Simulation summary

crystal; symmetry; method; instantaneous d-shell moment (maximum over sites) [μB]
Ti2O3; Pbcn; PBEsol+DMFT; 1.328